Calculated properties

[r2SCAN meta-GGA] MoSr4O6 [R-3c, No. 167]: density = 5.42 g/cm³, energy above competing phases = 49 meV/atom, cohesive energy = 5.49 eV/atom
[r2SCAN meta-GGA] CuPdTi [I4mm, No. 107]: volume = 14.2 Å³/atom
[HSE06 hybrid DFT] Sr2ZnPdO5 [Cmc21], F on O's site, site 4a at 0 0.36 0.68: transition level above valence band (+1/0) = 1.14 eV, transition level below conduction band (+1/0) = 0.77 eV
[HSE06 hybrid DFT] Cr2Cs3Br9 [P63/mmc, No. 194]: calculated least direct gap = 3.03 eV
[r2SCAN meta-GGA] CsAgPdF6 [P312]: calculated least direct gap = 1.61 eV
[r2SCAN+rVV10] Bi2Eu2KRb [P4mm, No. 99]: sizes of spin moments (with spin-orbit coupling, Eu) = 6.90 μB, net spin moment (with spin-orbit coupling) = 13.97 μB per formula unit
[r2SCAN+rVV10] barium hexafluoroantimonate [P-1, No. 2]: largest Pockels coefficient = 0.00 pm/V, largest n3r = 0.00 pm/V, largest n3r over the permittivity along the field = 0.00 pm/V
[r2SCAN meta-GGA] Ni4Nb5P4 [I4/m, No. 87]: reflectance (450 nm) = 50 %, reflectance (550 nm) = 51 %, reflectance (633 nm) = 54 %, reflectance (650 nm) = 54 %
[r2SCAN with spin–orbit coupling] BaSn3Te4 [Cmmm], electrons (remark: The undoped crystal's own electrons and holes change the coefficient by 10 μV/K or more up to 10¹⁸ per cm³ at 600 K and up to 10¹⁹ at 900 K, and the second set's often at heavier doping and lower temperature too. Those values hang on the gap, and on giving electrons and holes the same relaxation time. r2SCAN usually makes a gap too narrow. HSE06 gives these bands a gap of 0.41 eV): highest power factor over relaxation time (300 K) = 16 ×10¹⁰ W/(m K² s), highest power factor over relaxation time (600 K) = 57 ×10¹⁰ W/(m K² s), highest power factor over relaxation time (900 K) = 110 ×10¹⁰ W/(m K² s)
[HISS] InAl4As4Sb [R3m], (11-20) surface, 8.3 Å film: surface electron affinity = 3.93 eV
[DFT (PBEsol)] Al2Ga2P3Sb [R3m, No. 160]: lowest optical phonon at the zone centre (negative if imaginary) = 45.36 cm⁻¹
[r2SCAN meta-GGA] BeCdSe2 [Pmc21, No. 26], absolute temperature 600 K: cubic forces at classical thermal displacements percent of harmonic = 29, four phonon percent of heat carrying phonons scattering = 19, tunnelling percent of conductivity = 3